{"compound": "orthorhombic CoNi₅In₂", "space_group": "Amm2, orthorhombic", "method": "r2SCAN meta-GGA", "calculated density [g cm⁻³]": 9.43, "energy relative to the most stable decomposition products [meV/atom]": 112, "cohesive energy (E_coh) [eV per atom]": 4.10, "total density of states (TDOS) at E_F [per eV per atom]": 0.60}
{"compound": "Ca3AsCl3", "space_group": "Pm-3m", "method": "r2SCAN+rVV10", "calculated density [g cm⁻³]": 2.68, "energy relative to the most stable decomposition products [meV/atom]": -26, "cohesive energy (E_coh) [eV per atom]": 4.31}
{"compound": "cubic Li₁₂LaMg₁₆", "space_group": "I-43m, cubic", "method": "r2SCAN meta-GGA", "calculated density [g cm⁻³]": 1.57, "cohesive energy (E_coh) [eV per atom]": 1.74, "total density of states (TDOS) at E_F [per eV per atom]": 0.365}
{"compound": "AsCl3", "space_group": "P212121", "method": "r2SCAN+rVV10", "calculated density [g cm⁻³]": 2.75, "energy relative to the most stable decomposition products [meV/atom]": -171, "cohesive energy (E_coh) [eV per atom]": 2.65}
{"compound": "Y2MgB4O10", "space_group": "P21/c", "method": "r2SCAN meta-GGA", "calculated density [g cm⁻³]": 4.38, "energy relative to the most stable decomposition products [meV/atom]": 3, "cohesive energy (E_coh) [eV per atom]": 6.84}
{"compound": "Y2MgCrO6", "space_group": "P21/c", "method": "DFT (PBE)", "calculated density [g cm⁻³]": 5.19, "energy relative to the most stable decomposition products [meV/atom]": 26, "cohesive energy (E_coh) [eV per atom]": 6.17, "total density of states (TDOS) at E_F [per eV per atom]": 0.59}
{"compound": "tetragonal TaSb", "space_group": "I4₁md, tetragonal", "system": "non-spin-polarized", "method": "r2SCAN meta-GGA", "calculated density [g cm⁻³]": 11.92, "cohesive energy (E_coh) [eV per atom]": 5.23, "total density of states (TDOS) at E_F [per eV per atom]": 0.088}
{"compound": "orthorhombic K₄NaTlO₄", "space_group": "I222, orthorhombic", "method": "r2SCAN meta-GGA", "calculated density [g cm⁻³]": 3.85, "cohesive energy (E_coh) [eV per atom]": 3.05}
{"compound": "monoclinic Ni₃Se₄O₁₀Cl₂", "space_group": "C2/m, monoclinic", "method": "r2SCAN meta-GGA", "calculated density [g cm⁻³]": 4.36, "energy relative to the most stable decomposition products [meV/atom]": -2, "cohesive energy (E_coh) [eV per atom]": 3.83}
{"compound": "hexagonal WNiP", "space_group": "P-62m, hexagonal", "method": "r2SCAN meta-GGA", "calculated density [g cm⁻³]": 12.45, "cohesive energy (E_coh) [eV per atom]": 5.69, "total density of states (TDOS) at E_F [per eV per atom]": 0.80}
{"compound": "tetragonal UFe₂Si₂", "space_group": "I4/mmm, tetragonal", "method": "DFT (PBE)", "calculated density [g cm⁻³]": 9.29, "energy relative to the most stable decomposition products [meV/atom]": -54, "cohesive energy (E_coh) [eV per atom]": 5.58, "total density of states (TDOS) at E_F [per eV per atom]": 0.94}
{"compound": "rhombohedral Au₄Ti₅N₄", "space_group": "R-3m, rhombohedral", "method": "r2SCAN meta-GGA", "calculated density [g cm⁻³]": 11.01, "energy relative to the most stable decomposition products [meV/atom]": 23, "cohesive energy (E_coh) [eV per atom]": 5.62, "total density of states (TDOS) at E_F [per eV per atom]": 0.43}
{"compound": "CsLi(N3)2", "space_group": "Cmcm", "method": "r2SCAN+rVV10", "calculated density [g cm⁻³]": 2.50, "energy relative to the most stable decomposition products [meV/atom]": 70, "cohesive energy (E_coh) [eV per atom]": 4.08}
{"compound": "tetragonal EuAu₂Ge₂", "space_group": "I4/mmm, tetragonal", "method": "r2SCAN meta-GGA", "calculated density [g cm⁻³]": 11.02, "energy relative to the most stable decomposition products [meV/atom]": -16, "cohesive energy (E_coh) [eV per atom]": 3.90, "total density of states (TDOS) at E_F [per eV per atom]": 0.44}
{"compound": "rhombohedral MgCr₅SeS₇", "space_group": "R3m, rhombohedral", "method": "r2SCAN meta-GGA", "calculated density [g cm⁻³]": 3.68, "cohesive energy (E_coh) [eV per atom]": 4.11, "total density of states (TDOS) at E_F [per eV per atom]": 0.314}
{"compound": "triclinic Na₂PdCl₅", "space_group": "P-1, triclinic", "method": "r2SCAN meta-GGA", "calculated density [g cm⁻³]": 2.78, "energy relative to the most stable decomposition products [meV/atom]": 26, "cohesive energy (E_coh) [eV per atom]": 2.93}
{"compound": "rhombohedral CsKSrSn₄", "space_group": "R3m, rhombohedral", "method": "DFT (PBE)", "calculated density [g cm⁻³]": 4.48, "energy relative to the most stable decomposition products [meV/atom]": 47, "cohesive energy (E_coh) [eV per atom]": 2.63}
{"compound": "MnSn2Se3", "space_group": "P21/m", "method": "r2SCAN meta-GGA", "calculated density [g cm⁻³]": 5.22, "cohesive energy (E_coh) [eV per atom]": 3.47}
{"compound": "orthorhombic MgNiGe", "space_group": "Pnma, orthorhombic", "method": "r2SCAN meta-GGA", "calculated density [g cm⁻³]": 5.76, "energy relative to the most stable decomposition products [meV/atom]": -9, "cohesive energy (E_coh) [eV per atom]": 3.78, "total density of states (TDOS) at E_F [per eV per atom]": 0.39}
{"compound": "orthorhombic ReNiP", "space_group": "Pnma, orthorhombic", "method": "r2SCAN meta-GGA", "calculated density [g cm⁻³]": 12.84, "cohesive energy (E_coh) [eV per atom]": 5.47, "total density of states (TDOS) at E_F [per eV per atom]": 0.35}
{"compound": "Y3Mn2Si3", "space_group": "Cmcm", "method": "r2SCAN meta-GGA", "calculated density [g cm⁻³]": 4.83, "cohesive energy (E_coh) [eV per atom]": 4.84, "total density of states (TDOS) at E_F [per eV per atom]": 0.59}
{"compound": "ScHfGe2", "space_group": "Amm2", "method": "r2SCAN meta-GGA", "calculated density [g cm⁻³]": 8.26, "cohesive energy (E_coh) [eV per atom]": 5.32, "total density of states (TDOS) at E_F [per eV per atom]": 0.337}
{"compound": "tetragonal CsAgBr₃", "space_group": "I4/mmm, tetragonal", "method": "r2SCAN meta-GGA", "calculated density [g cm⁻³]": 4.92, "cohesive energy (E_coh) [eV per atom]": 2.61, "total density of states (TDOS) at E_F [per eV per atom]": 0.18}
{"compound": "Cs2LiAl3F12", "space_group": "R-3m", "method": "r2SCAN meta-GGA", "calculated density [g cm⁻³]": 3.94, "energy relative to the most stable decomposition products [meV/atom]": -26, "cohesive energy (E_coh) [eV per atom]": 5.03}
{"compound": "rhombohedral Ag₃AuS₂", "space_group": "R-3m, rhombohedral", "method": "r2SCAN+rVV10", "calculated density [g cm⁻³]": 6.50, "energy relative to the most stable decomposition products [meV/atom]": 93, "cohesive energy (E_coh) [eV per atom]": 3.27, "experiment": "Ag3AuS2 (uytenbogaardtite, R-3c): density 8.3 g/cm³"}
{"compound": "monoclinic La₄O₄SeS", "space_group": "C2/c, monoclinic", "method": "DFT (PBE)", "calculated density [g cm⁻³]": 5.93, "cohesive energy (E_coh) [eV per atom]": 6.63}
{"compound": "cubic perovskite TlCrF₃", "method": "r2SCAN meta-GGA", "calculated density [g cm⁻³]": 7.08, "energy relative to the most stable decomposition products [meV/atom]": 88, "cohesive energy (E_coh) [eV per atom]": 4.04, "total density of states (TDOS) at E_F [per eV per atom]": 0.22}
{"compound": "orthorhombic SrUV₂O₆", "space_group": "Pmn2₁, orthorhombic", "method": "r2SCAN meta-GGA", "calculated density [g cm⁻³]": 7.44, "energy relative to the most stable decomposition products [meV/atom]": 19, "cohesive energy (E_coh) [eV per atom]": 6.44}
{"compound": "hexagonal Sc₃Bi", "space_group": "P6₃/mmc, hexagonal", "method": "r2SCAN meta-GGA", "calculated density [g cm⁻³]": 6.05, "energy relative to the most stable decomposition products [meV/atom]": 122, "cohesive energy (E_coh) [eV per atom]": 3.96, "total density of states (TDOS) at E_F [per eV per atom]": 0.65}
{"compound": "HgBrCl", "space_group": "Pnma", "method": "r2SCAN+D4", "calculated density [g cm⁻³]": 5.76, "experiment": "HgBrCl (phase not stated): density 5.72 g/cm³"}
{"compound": "UV4P2", "space_group": "P42/mnm", "method": "r2SCAN meta-GGA", "calculated density [g cm⁻³]": 8.07, "energy relative to the most stable decomposition products [meV/atom]": 32, "cohesive energy (E_coh) [eV per atom]": 5.20, "total density of states (TDOS) at E_F [per eV per atom]": 0.71}
{"compound": "LiMgPdSn-type MnFeCoGe", "method": "r2SCAN meta-GGA", "calculated density [g cm⁻³]": 8.82, "energy relative to the most stable decomposition products [meV/atom]": 129, "cohesive energy (E_coh) [eV per atom]": 4.20, "total density of states (TDOS) at E_F [per eV per atom]": 0.48}